Fe3Cu2Sr4O8Se2 in I4/mmm, tetragonal by r2SCAN → energy above hull 3 meV/atom, cohesive energy 5.02 eV/atom, states at Fermi level 0.13 per eV per atom, unenhanced Sommerfeld coefficient 5.9 mJ/(mol K²), density 5.62 g/cm³
AgLuSe2 in P212121, orthorhombic by r2SCAN → isochoric heat capacity (50 K) 49.2 J/(mol K), isochoric heat capacity (100 K) 79.2 J/(mol K), isochoric heat capacity (200 K) 93.6 J/(mol K), isochoric heat capacity (298 K) 96.8 J/(mol K), isochoric heat capacity (600 K) 99.2 J/(mol K), isochoric heat capacity (1000 K) 99.6 J/(mol K)
Ni5Ge3 in Cmmm, orthorhombic by r2SCAN → energy above hull 92 meV/atom, cohesive energy 4.54 eV/atom, states at Fermi level 0.45 per eV per atom, unenhanced Sommerfeld coefficient 8.48 mJ/(mol K²), density 9.04 g/cm³
LiCu(SO4)F in C2/c by r2SCAN → vibrational entropy (50 K) 11.2 J/(mol K), vibrational entropy (100 K) 41.6 J/(mol K), vibrational entropy (200 K) 102.4 J/(mol K), vibrational entropy (298 K) 152.8 J/(mol K), vibrational entropy (600 K) 264.8 J/(mol K), vibrational entropy (1000 K) 358.4 J/(mol K)
NbS in P-6m2, hexagonal by PBEsol+DMFT → electronic heat capacity coefficient γ 3.692 mJ/(mol K²)
Al4RhLi3 in I4/mmm, tetragonal by r²SCAN, harmonic → ratio of the lowest phonon gap's upper edge to its lower (1 if there is no gap) by r2SCAN 1.44, zero-point energy by r2SCAN 54.4 meV per atom, vibrational entropy at 298 K by r2SCAN 172.8 J/(mol K)
Cr2CaBa2O6 in I4/mmm, tetragonal by r²SCAN+U → vibrational entropy (50 K) 14 J/(mol K), vibrational entropy (100 K) 59 J/(mol K), vibrational entropy (200 K) 161 J/(mol K), vibrational entropy (298 K) 244 J/(mol K), vibrational entropy (600 K) 417 J/(mol K), vibrational entropy (1000 K) 552 J/(mol K)
TiS in P63/mmc by PBEsol+DMFT → electronic heat capacity coefficient γ 3.934 mJ/(mol K²)